Calculated properties

| crystal | symmetry | system | method | remark | result | observed |
|---|---|---|---|---|---|---|
| AlN(0001)/RhTe2 interface | - | - | r²SCAN with HSE06 band edges | this method failed its lab check | electron barrier 1.88 eV; hole barrier 3.73 eV | - |
| Li2AgP4O12 | #2 | - | DFT (r2SCAN) | - | field gradient Vzz (Li) 0.084 ×10²¹ V/m²; field gradient's asymmetry (Li) 0.69; quadrupole coupling size (Li) 0.081 MHz; highest NQR line (Li) 0.044 MHz; field gradient Vzz (Ag) 1.02 ×10²¹ V/m²; field gradient's asymmetry (Ag) 0.55 | - |
| (10-4) Ge7Si9 surface | #1 | Ge4Si4-terminated, with Ge3Si5 beneath, from the bulk band edges | hybrid DFT (HSE06) | - | surface electron affinity 3.99 eV | - |
| MoPt4 | #87 | (001) biaxial strain, ε = +2.4% | MEAM (force field) | - | energy relative to the unstrained cell 12.09 meV/atom; mean in-plane stress, positive in tension 4.941 GPa | - |
| SrPt3Zn2 | #191 | - | DFT (r2SCAN) | - | formation energy -0.83 eV per atom | - |
| RbSc(AsO4)F | #33 | - | r²SCAN+SOC | - | valence spin splitting 1 meV; conduction spin splitting 0.00 meV | - |
| C6H10N4O4 | #2 | - | r²SCAN+SOC | - | r2SCAN gap with the coupling 4.06 eV | - |
| In32P31O | #215 | - | r²SCAN+rVV10 | - | volume 25.2 Å³ per atom | - |
| SrAu5 | #191 | in the SrPt5 lattice | DFT-LDA | - | lowest optical phonon at the zone centre (negative if imaginary) -38.25 cm⁻¹ | - |
| TaNb5C6 | #174 | - | DFT (PBEsol) | - | bulk modulus 262 GPa | - |
| NiZr2S4 | #8 | absolute temperature 600 K | DFT (r2SCAN) | - | cubic forces at classical thermal displacements percent of harmonic 25; four phonon percent of heat carrying phonons scattering 8; tunnelling percent of conductivity 3 | - |
| In2Ga2AlAs5 | I-4m2 | (100) surface, 8.2 Å film | hybrid DFT (HSE06) | - | surface energy 0.62 J/m² | - |
| CuTiF6 | #2 | - | hybrid DFT (HSE06) | - | calculated band gap 4.56 eV | - |
| Tl2Cr3S6 | C2/m | - | DFT (r2SCAN) | - | band centre from the Fermi level (filled shells, S 3p) -2.83 eV | - |
| Nb4VNi4P4 | #87 | - | DFT (r2SCAN) | - | formation energy -0.92 eV per atom | - |
| TiNb5Ir2 | P-4m2 | - | PBEsol+SOC | - | resistivity rise at 300 K 0.37 % per K; resistivity at 77 K 3.4 μΩ cm; resistivity of 8nm wire along best of three axes at 300 K 33 μΩ cm; current weighted mean free path at 300 K 5.6 nm; Drude lifetime at 300 K 12 fs; electronic thermal conductivity by Wiedemann Franz at 300 K 28 W/(m K) | - |
| Ag2SiF6 | C2/m | - | DFT (r2SCAN) | - | mean electron effective mass 0.56 electron masses | - |
| rhombohedral BaTiO3(11-20)/cubic Ge(110) junction, fit 2 | - | - | r²SCAN+rVV10 with HSE06 band edges | - | valence offset (film less substrate) -3.74 eV; conduction offset (film less substrate) -0.746 eV | the interface of Ge with BaTiO3: conduction band offset 0.1 eV (in size, approximate; epitaxial a-axis film on Ge with half-monolayer Sr template) |
| NiAuAgIn | #119 | - | DFT (PBEsol) | - | volume 16.0 Å³ per atom | - |
| alpha-quartz-type GaAsO4 | #152 | - | DFT (r2SCAN) | - | nearest neighbours (As–O) 1.68 Å; nearest neighbours (Ga–O) 1.83 Å | - |
| Hf2NbZn | #123 | - | DFT (r2SCAN) | - | states at the Fermi level 0.63 per eV per atom | - |
| TaW2Mo5 | #139 | - | DFT (r2SCAN) | - | states at Fermi level with spin-orbit coupling 0.46 per eV per atom | - |
| SrCoZn2Ga | #123 | - | DFT (r2SCAN) | - | field gradient Vzz (Ga) -17.2 ×10²¹ V/m²; field gradient's asymmetry (Ga) 0.00; quadrupole coupling size (Ga) 71.1 MHz; highest NQR line (Ga) 35.5 MHz | - |
| TaNb2Mn | P4/mmm | - | DFT (r2SCAN) | - | unscreened plasma energy of free electrons 5.22 eV; least unscreened plasma energy over polarisations 3.66 eV; lowest plasmon 20.57 eV; plasmonic quality −ε1/ε2 at 633 nm 0.29; sunlight absorbed by an opaque piece 34 %; daylight through a 10 nm film 20 % | - |